Simulation summary

BaPt2Au4 [I4/mmm, #139] | r2SCAN meta-GGA | Ba quadrupolar asymmetry parameter ηQ 0.00
AgBi2S4 [Fd-3m, #227] | r2SCAN+rVV10 | S quadrupolar asymmetry parameter ηQ 0.00 | magnitude of e²qQ/h at the S site 6.39 MHz | S NQR frequency ν_NQR (highest line) 3.20 MHz
LaPd2PtSi [P4mm, #99] | r2SCAN meta-GGA | La quadrupolar asymmetry parameter ηQ 0.00 | electric field gradient Vzz at Pd 2.66 ×10²¹ V/m²
Hf2Ir5Sn [Pbam, #55] | r2SCAN meta-GGA | Hf quadrupolar asymmetry parameter ηQ 0.35 | electric field gradient Vzz at Sn -5.69 ×10²¹ V/m² | Sn quadrupolar asymmetry parameter ηQ 0.97